Calculated properties

* Hf4C3 (R-3m): r2SCAN total magnetic moment 0.00 μB per formula unit
* Ba2UCuO6 (I4/mmm): CAM-B3LYP (remark: other calculations of this phase find no net moment) total magnetic moment 1.0 μB per formula unit